Within r2SCAN, YCoZn [Pnma, #62] is found to have a volume of the unit cell of 216.0 Å³ and a number of atoms in the cell of 12.

Within r²SCAN+SOC, YHfAl [P4/nmm, #129] is found to have a volume of the unit cell (6 atoms) of 147.4 Å³ and a volume per atom of 24.56 Å³.

Within r2SCAN, As [P2/m, #10] is found to have a volume of the unit cell (12 atoms) of 310.0 Å³ and a volume per atom of 25.83 Å³.

V<sub>4</sub>NbGe<sub>4</sub> [I4/m, #87] was studied in r2SCAN, where its volume of the unit cell (Z = 2) equals 275.1 Å³.

Within r²SCAN+rVV10, NiHfTe4 [P31m] is found to have a volume of the unit cell of 473.9 Å³ and a number of atoms in the cell of 18.

Within EAM (force field), AuAg [P4/nmm, #129] is found to have a volume of the unit cell of 67.83 Å³ and a number of formula units Z of 2.

Ca4MgTe2S3 [Imm2] was studied in r2SCAN, where its volume of the unit cell equals 516.0 Å³ and its number of formula units Z equals 2.

Within PET-OMat-S+D3(BJ) (machine-learned potential), BiSbSe<sub>3</sub> [R3m, #160] is found to have a volume of the unit cell (hexagonal axes) of 410.7 Å³ and a number of formula units Z of 3.

CdZnTe<sub>2</sub> [P3m1, #156] was studied in PBE, where its volume of the unit cell equals 131.3 Å³ and its number of formula units Z equals 1.

Within PBE, RhAs [P2<sub>1</sub>3, #198] is found to have a volume of the unit cell of 124.3 Å³ and a number of atoms in the cell of 8.

Within PBEsol, AgCu<sub>5</sub>Al<sub>2</sub> [Amm2, #38] is found to have a volume of the unit cell of 203.2 Å³ and a number of formula units Z of 2.

Within r2SCAN, AmO2 [I41/amd] is found to have a volume of the unit cell of 203.9 Å³, a number of atoms in the cell of 12 and a volume per atom of 16.99 Å³.

Within PET-OMat-S (machine-learned potential), CuCrAsBr [R3m, #160] is found to have a volume of the unit cell (hexagonal axes) of 248.0 Å³ and a number of atoms in the cell of 12.

hexagonal Yb3MnAsF5 [P6_3mc] was studied in r²SCAN+U, where its volume of the unit cell (Z = 2) equals 326.4 Å³.

Within r2SCAN, Al<sub>3</sub>N<sub>2</sub>P [I-4m2, #119] is found to have a volume of the unit cell of 158.1 Å³ and a number of formula units Z of 2.

orthorhombic Ni2CuB [Pnma] was studied in r2SCAN, where its volume of the unit cell equals 151.0 Å³, its number of atoms in the cell equals 16 and its volume per atom equals 9.440 Å³.

Ba<sub>2</sub>Cu<sub>3</sub>Se<sub>5</sub> [Cmmm, #65] was studied in optPBE-vdW, where its volume of the unit cell (20 atoms) equals 559.4 Å³ and its volume per atom equals 27.97 Å³.

NbReTe4 [Pmmn] was studied in rev-vdW-DF2, where its volume of the unit cell equals 308.4 Å³ and its number of atoms in the cell equals 12.

RbKGe2H6 [Pm] was studied in LDA, where its volume of the unit cell equals 154.0 Å³, its number of formula units Z equals 1 and its volume per atom equals 15.40 Å³.

Y11Al20VO48 [F222] was studied in r2SCAN, where its volume of the unit cell (Z = 4) equals 3430 Å³ and its volume per atom equals 10.72 Å³.

CaMgCo<sub>2</sub>Si<sub>2</sub> [P-3m1, #164] was studied in PBEsol, where its volume of the unit cell (6 atoms) equals 94.57 Å³ and its volume per atom equals 15.76 Å³.

Within PBEsol, ScMn<sub>2</sub>In<sub>4</sub> [I4/mmm, #139] is found to have a volume of the unit cell of 268.2 Å³ and a number of atoms in the cell of 14.

Within r2SCAN, La<sub>2</sub>Ir<sub>2</sub>Zn [C2/c, #15] is found to have a volume of the unit cell of 444.0 Å³ and a number of formula units Z of 4.

Ti<sub>5</sub>VNi<sub>4</sub> [Pmma, #51] was studied in r2SCAN, where its volume of the unit cell (Z = 2) equals 274.8 Å³.